Computed values

crystal; symmetry; method; volume of the conventional unit cell [Å³]; number of atoms in the cell; volume per atom [Å³]
Sc3ZnGa2; P4/mmm; PET-OMat-S (machine-learned potential); 113.2; 6; 18.86